DFT results

When C3H16Cd2N2O14S3 in P-1, #2 is calculated with r2SCAN+rVV10, the energy above the convex hull is 69 meV/atom, the cohesive energy is 4.03 eV per atom and the ρ_calc is 2.87 g/cm³.

We ran r2SCAN+rVV10 on CsCd2InCl6 in Cmcm, #63 and found that its energy above the convex hull is 67 meV/atom, its cohesive energy is 2.90 eV per atom and its ρ_calc is 4.21 g/cm³.

When Ba3Te2O9 in P63/mmc, #194 is calculated with r2SCAN, the energy above the convex hull is 0.0 meV/atom, the cohesive energy is 4.74 eV per atom, the ρ_calc is 6.27 g/cm³ and the formation enthalpy with spin-orbit coupling is -2.147 eV per atom.

When K3MgTi7O16 in P1, #1 is calculated with r2SCAN+U, the energy above the convex hull is 0.0 meV/atom and the ρ_calc is 3.37 g/cm³.

When KPaN2 in R-3m is calculated with r2SCAN, the energy above the convex hull is 0.0 meV/atom, the cohesive energy is 5.61 eV per atom, the ρ_calc is 6.92 g/cm³ and the formation enthalpy with spin-orbit coupling is -1.433 eV per atom.

We ran r2SCAN+rVV10 on P2O3F4 in Pcca and found that its energy above the convex hull is 2 meV/atom, its cohesive energy is 4.67 eV per atom and its ρ_calc is 2.57 g/cm³.

When V3OF7 in C2221, #20 is calculated with r2SCAN+U, the energy above the convex hull is 82 meV/atom and the ρ_calc is 3.45 g/cm³.

When SrLa2H8 in Immm, #71 is calculated with r2SCAN, the energy above the convex hull is 0.0 meV/atom, the cohesive energy is 3.26 eV per atom and the ρ_calc is 4.60 g/cm³.

When LiSr2TaN3F in Pbca is calculated with r2SCAN, the energy above the convex hull is 0.0 meV/atom, the cohesive energy is 5.38 eV per atom, the ρ_calc is 5.87 g/cm³ and the formation enthalpy with spin-orbit coupling is -1.836 eV per atom.

We ran r2SCAN+rVV10 on NbSe2ICl in P-1, #2 and found that its energy above the convex hull is 5 meV/atom, its cohesive energy is 3.90 eV per atom, its ρ_calc is 5.13 g/cm³ and its formation enthalpy with spin-orbit coupling is -0.912 eV per atom.

When RbGe2VCl8 in P-1, #2 is calculated with r2SCAN+U+rVV10, the energy above the convex hull is 52 meV/atom and the ρ_calc is 3.02 g/cm³.

When SrEr2O4 in Pnma, #62 is calculated with r2SCAN (remark: 4f levels left out), the energy above the convex hull is 0.0 meV/atom and the ρ_calc is 8.13 g/cm³.

We ran r2SCAN on YAuSnS3 in Pnma and found that its energy above the convex hull is 26 meV/atom, its cohesive energy is 4.46 eV per atom, its ρ_calc is 5.75 g/cm³ and its formation enthalpy with spin-orbit coupling is -1.176 eV per atom.

When cubic Sc2O3 in Ia-3, #206 is calculated with r2SCAN, the energy above the convex hull is 0.0 meV/atom, the cohesive energy is 7.17 eV per atom and the ρ_calc is 3.85 g/cm³. When it is measured, the cohesive energy is 7.07 eV per atom (heats of formation) and the density is 3.864 g/cm³ (body-centred cubic).

When Fr3CuCl5 in I4/mcm is calculated with r2SCAN+rVV10, the energy above the convex hull is 24 meV/atom, the ρ_calc is 4.92 g/cm³ and the formation enthalpy with spin-orbit coupling is -1.794 eV per atom.

When Rb2BiNpSe4 in P2/m is calculated with r2SCAN+rVV10, the energy above the convex hull is 0.0 meV/atom, the cohesive energy is 3.85 eV per atom, the ρ_calc is 6.07 g/cm³ and the formation enthalpy with spin-orbit coupling is -1.290 eV per atom.

When KIn(SeO4)2 in R-3, #148 is calculated with r2SCAN, the energy above the convex hull is 0.0 meV/atom, the cohesive energy is 3.79 eV per atom and the ρ_calc is 4.05 g/cm³.

When Os(NH3)4(NO)Cl3 in I4mm, #107 is calculated with r2SCAN+rVV10, the energy above the convex hull is 63 meV/atom, the cohesive energy is 3.66 eV per atom, the ρ_calc is 2.92 g/cm³ and the formation enthalpy with spin-orbit coupling is -0.591 eV per atom.

When Ba6Bi2Te3O18 in Immm is calculated with r2SCAN, the energy above the convex hull is 0.0 meV/atom, the cohesive energy is 4.72 eV per atom, the ρ_calc is 6.88 g/cm³ and the formation enthalpy with spin-orbit coupling is -2.103 eV per atom.

When Hg3OCl4 in P213, #198 is calculated with r2SCAN, the energy above the convex hull is 0.0 meV/atom, the cohesive energy is 1.89 eV per atom, the ρ_calc is 6.24 g/cm³ and the formation enthalpy with spin-orbit coupling is -0.712 eV per atom.

We ran r2SCAN+rVV10 on LiAgBr2 in P-4m2 and found that its energy above the convex hull is 48 meV/atom, its cohesive energy is 2.98 eV per atom and its ρ_calc is 4.24 g/cm³.

We ran r2SCAN+rVV10 on Rb3K2CuAs2 in R-3m, #166 and found that its energy above the convex hull is 0.0 meV/atom, its cohesive energy is 2.28 eV per atom and its ρ_calc is 3.57 g/cm³.

When BaPt3P2 in C2/m, #12 is calculated with r2SCAN, the energy above the convex hull is 0.0 meV/atom, the cohesive energy is 5.25 eV per atom, the ρ_calc is 10.71 g/cm³ and the formation enthalpy with spin-orbit coupling is -0.902 eV per atom.

When AgSeS5 in P-1, #2 is calculated with r2SCAN+rVV10, the energy above the convex hull is 120 meV/atom, the cohesive energy is 2.96 eV per atom and the ρ_calc is 3.20 g/cm³.

When Na2HTeSO5F3 in P21/c, #14 is calculated with r2SCAN, the energy above the convex hull is 4 meV/atom, the cohesive energy is 3.95 eV per atom, the ρ_calc is 3.49 g/cm³ and the formation enthalpy with spin-orbit coupling is -1.900 eV per atom.

When Li3Cr2PuS6 in C2/m is calculated with r2SCAN, the energy above the convex hull is 42 meV/atom, the cohesive energy is 4.19 eV per atom, the ρ_calc is 4.42 g/cm³ and the formation enthalpy with spin-orbit coupling is -1.458 eV per atom.

When AlCrF6 in R-3, #148 is calculated with r2SCAN+U, the energy above the convex hull is 6 meV/atom and the ρ_calc is 3.58 g/cm³.

When KLa5V2O13 in C2/m, #12 is calculated with r2SCAN, the energy above the convex hull is 0.0 meV/atom, the cohesive energy is 6.55 eV per atom and the ρ_calc is 5.21 g/cm³.

We ran r2SCAN+rVV10 on Li2CaNpBr8 in P-1, #2 and found that its energy above the convex hull is 42 meV/atom, its cohesive energy is 3.66 eV per atom, its ρ_calc is 4.20 g/cm³ and its formation enthalpy with spin-orbit coupling is -1.800 eV per atom.

We ran r2SCAN+rVV10 on Te6O11Br2 in Cmcm and found that its energy above the convex hull is 0.0 meV/atom, its cohesive energy is 3.64 eV per atom, its ρ_calc is 5.80 g/cm³ and its formation enthalpy with spin-orbit coupling is -1.024 eV per atom.

We ran r2SCAN on SrAl3AmO7 in Cmm2 and found that its energy above the convex hull is 13 meV/atom, its cohesive energy is 6.20 eV per atom, its ρ_calc is 5.44 g/cm³ and its formation enthalpy with spin-orbit coupling is -3.317 eV per atom.

When K4SrU3O12 in Im-3m is calculated with r2SCAN, the energy above the convex hull is 0.0 meV/atom, the cohesive energy is 5.82 eV per atom, the ρ_calc is 5.80 g/cm³ and the formation enthalpy with spin-orbit coupling is -3.075 eV per atom.